Computed values

- Y2Ni21B6 (Fm-3m), no spin: r²SCAN E_form -0.31 eV/atom
- Sc2Ag3Ga2 (Cmmm): r²SCAN first-neighbor distance r(Ga–Ga) 2.50 Å, minimum Ag–Ga interatomic distance 2.67 Å, first-neighbor distance r(Ag–Ag) 2.72 Å, minimum Sc–Ga interatomic distance 2.82 Å
- YScO2Te (P21/m): r²SCAN electron band mass 0.76 m_0
- Cu3PS4 (Pmn21): r²SCAN+SOC (remark: The undoped crystal's own electrons and holes change the coefficient by 10 μV/K or more up to 10¹⁸ per cm³ at 900 K, and the second set's often at heavier doping and lower temperature too. Those values hang on the gap, and on giving electrons and holes the same relaxation time. r2SCAN usually makes a gap too narrow. HSE06 gives these bands a gap of 2.24 eV) carrier concentration n = p in the undoped material at 900 K 6.8e+16 cm⁻³
- InSb, Bi-on-Sb substitution (Bi_{Sb}), 1 in 16: vdW-DF3-opt1 substitution energy E_sub 0.29 eV
- ZrPS (P4/nmm): r²SCAN intraband plasma frequency 5.01 eV, root mean square (RMS) electron velocity on the Fermi surface 7.30 ×10⁵ m/s, bulk resistivity × electron mean free path 15.9 ×10⁻¹⁶ Ω m², lowest Drude plasma frequency 1.79 eV, plasma frequency along the direction where it is highest 6.00 eV, ρλ product along the best axis 11.4 ×10⁻¹⁶ Ω m²
- YbCuPb (P63/mmc): r²SCAN theoretical electronic band gap 0.00 eV
- spinel Lu2MgS4, at 600 K: r²SCAN phononic part of the thermal conductivity 4.1 W m-1 K-1, κ_lat without phonon-isotope scattering 4.1 W m-1 K-1, phonon thermal conductivity for a grain size of 100 nm 2.3 W m-1 K-1, lattice thermal diffusivity α_L 2.3 mm²/s, C_V per unit volume 1.73 MJ/(m³ K), C_v-weighted anharmonic phonon linewidth as % of frequency 2.5
- CeBr3 (P63/m): r²SCAN+U specific heat at constant volume at 298 K 0.257 kJ/(kg K)
- KCdPO4 (I-4): r²SCAN theoretical direct gap E_g,dir 4.104 eV
- V2C on InGaAs2(001): r²SCAN with HSE06 band edges (remark: this method failed its lab check) Schottky barrier Φ_n -0.17 eV, Schottky barrier Φ_p 0.69 eV
- Na2AgAsS4 (I-4): r²SCAN+rVV10 atomic volume 22.6 Å³/atom